With vdW-DF3-opt1, we obtain for substitutional Sb on the Sn site (site 2 of 3) in Ge3Se5Sn3Te (P3m1, #156) (1-in-9 replacement) (remark: doubtful: it includes the strain energy of another functional's geometry) a substitution energy of 1.07 eV.
Calculations on Ge substituting for P (site 3 of 3) in B5P3AsSb (R3m) (1 in 12) with WC (remark: doubtful: it includes the strain energy of another functional's geometry) yield a substitution energy of 1.47 eV.
Calculations on substitutional Cr on the Mn site (3-fold site) in C2Mn3Zn (P6_3/mmc, #194) (1-in-24 replacement) with hybrid DFT (HSE06) (remark: doubtful: it includes the strain energy of another functional's geometry) yield a substitution energy of -0.47 eV.
With DFT (PBEsol), we obtain for Cd substituting for Pd (next to 8 Pd and 4 Ta) in TaPd6Bi (P4/mmm) (1 in 24) a substitution energy of 1.29 eV.
Calculations on substitutional Cd on the Bi site in bismuth platinate pyrochlore (1-in-8 replacement) with optPBE-vdW (remark: doubtful: it includes the strain energy of another functional's geometry) yield a substitution energy of 0.08 eV.
With PET-OMAD-S (machine-learned potential), we obtain for S substituting for P (8-fold site) in La2Cu2P3 (P-1) (1 in 12) a substitution energy of -1.03 eV.
With rVV10, we obtain for substitutional Se on the S site (site 3 of 5) in PtS10Sn4 (P-3m1, #164) (1-in-30 replacement) a substitution energy of 0.35 eV.
Calculations on Bi substituting for Zn in spinel ZnGa2O4 (Fd-3m) (1 in 4) with DFT (r2SCAN) yield a substitution energy of 4.80 eV.
Calculations on substitutional Pb on the Bi site in BiCu2La5 (I4/mcm, #140) (1-in-4 replacement) with hybrid DFT (HSE06) yield a substitution energy of 0.70 eV.
Calculations on substitutional Ir on the Ta site in B-tantalum pentoxide (1-in-8 replacement) with vdW-DF2 (remark: doubtful: it includes the strain energy of another functional's geometry) yield a substitution energy of 9.00 eV.
With DFT (PBEsol), we obtain for substitutional C on the Ga site (site 2 of 2) in monoclinic gallium(III) selenide (1-in-12 replacement) a substitution energy of 4.88 eV.
Calculations on substitutional Pd on the Ge site in Ge2Hf3 (P4/mbm, #127) (1-in-12 replacement) with DFT (PBEsol) yield a substitution energy of 1.10 eV.
Calculations on substitutional W on the Mo site in β-zirconium molybdate (1-in-8 replacement) with DFT (PBEsol) (remark: doubtful: the cell isn't fully relaxed) yield a substitution energy of -0.67 eV.
With hybrid DFT (HSE06), we obtain for substitutional Li on the Ag site in AgAl7Ca2 (P4mm, #99) (1-in-4 replacement) a substitution energy of 0.53 eV.
Calculations on Zr substituting for Nb in NbRu2Al (Fm-3m) (1 in 8) with hybrid DFT (HSE06) yield a substitution energy of 0.01 eV.
Calculations on Bi substituting for Se (next to 1 Ca, 4 Mg and 1 Mn) in CaMg2MnSe4 (Fmmm) (1 in 16) with DFT (r2SCAN) yield a substitution energy of 3.54 eV.
With rev-vdW-DF2, we obtain for substitutional Sb on the S site in ordered GaTe0.25Se0.5S0.25 (P3m1, #156) (1-in-4 replacement) (remark: doubtful) a substitution energy of 1.74 eV.
Calculations on Br substituting for S in a sheet of TaSSe (1 in 12) with DFT (r2SCAN) yield a substitution energy of -0.46 eV.
With BEEF-vdW, we obtain for substitutional W on the Ta site in AlB8Nb2Ta (P6/mmm, #191) (1-in-4 replacement) a substitution energy of 1.64 eV.
With DFT (PBEsol), we obtain for substitutional N on the B site in hexagonal vanadium diboride (1-in-16 replacement) a substitution energy of 3.33 eV.
Calculations on W substituting for Mo (next to 6 Se) in a sheet of NbMo2Se4Te2 (1 in 6) with hybrid DFT (HSE06) (remark: doubtful: it includes the strain energy of another functional's geometry) yield a substitution energy of 0.29 eV.
With hybrid DFT (HSE06), we obtain for substitutional Y on the Sc site (next to 1 As, 3 P and 2 S) in As2P3SSc6 (P-1, #2) (1-in-18 replacement) (remark: doubtful: it includes the strain energy of another functional's geometry) a substitution energy of -0.23 eV.
Calculations on substitutional Sb on the Se site in NpOSe (P4/nmm, #129) (1-in-8 replacement) with MACE-MPA-0 (machine-learned potential) yield a substitution energy of 1.70 eV.
With DFT (PBEsol), we obtain for substitutional O on the N site (site 1 of 2) in calcium silicon nitride (Pna2_1, #33) (1-in-16 replacement) a substitution energy of -0.78 eV.